{"compound": "NiCu5Zn2", "space_group": "P4/mmm", "method": "r²SCAN", "conventional cell volume [Å³]": 93.76, "number of atoms in the cell": 8}
{"compound": "Y2PdGe", "space_group": "Amm2", "method": "MACE-MPA-0 (machine-learned potential)", "conventional cell volume (Z = 2) [Å³]": 185.2, "volume per atom [Å³]": 23.14}
{"compound": "SrCaO2", "space_group": "R-3m", "method": "r²SCAN", "conventional cell volume (hexagonal axes) [Å³]": 185.0, "number of formula units Z": 3}
{"compound": "LiCaYPd2", "space_group": "Pnma", "method": "GGA-PBEsol", "conventional cell volume [Å³]": 433.2, "number of formula units Z": 4}
{"compound": "Ni4CuSn2Sb", "space_group": "I4/mmm", "method": "HSE", "conventional cell volume [Å³]": 262.3, "number of atoms in the cell": 16}
{"compound": "InGaZnO4", "space_group": "R3m", "method": "GGA-PBE", "conventional cell volume (hexagonal axes) [Å³]": 258.4, "number of formula units Z": 3}
{"compound": "ScCsMo2O8", "space_group": "P-3m1", "method": "r²SCAN", "conventional cell volume [Å³]": 238.6, "number of atoms in the cell": 12}
{"compound": "POCl3", "space_group": "Pmn21", "method": "HSE06+D3", "conventional cell volume [Å³]": 298.2, "number of atoms in the cell": 10, "volume per atom [Å³]": 29.82}
{"compound": "hexagonal TiB2", "method": "r²SCAN", "conventional cell volume [Å³]": 25.53, "number of formula units Z": 1}
{"compound": "SrNiCuZn", "space_group": "R3m", "method": "GGA-PBEsol", "conventional cell volume (hexagonal axes) [Å³]": 232.6, "number of atoms in the cell": 12}
{"compound": "Fe3AsO6", "space_group": "P1", "method": "r²SCAN", "conventional cell volume (10 atoms) [Å³]": 100.5}
{"compound": "MgBeSn2As4", "space_group": "I-4", "method": "PBE0", "conventional cell volume (16 atoms) [Å³]": 393.8}
{"compound": "Sr2As2O7", "space_group": "C2/m", "method": "r²SCAN", "conventional cell volume (22 atoms) [Å³]": 357.3, "volume per atom [Å³]": 16.24}
{"compound": "Ti4CuInN2", "space_group": "P-6m2", "method": "r²SCAN", "conventional cell volume (8 atoms) [Å³]": 106.8, "volume per atom [Å³]": 13.35}
{"compound": "NaNbO3", "space_group": "C2/c", "method": "r²SCAN", "conventional cell volume [Å³]": 567.6, "number of atoms in the cell": 40, "volume per atom [Å³]": 14.19}
{"compound": "Ti2Co", "space_group": "I4/mcm", "method": "HSEsol", "conventional cell volume [Å³]": 170.9, "number of atoms in the cell": 12, "volume per atom [Å³]": 14.24}